## TaV5 [P-3m1]
PET-OMat-S (machine-learned potential) results
volume of the conventional unit cell: 85.87 Å³
number of atoms in the cell: 6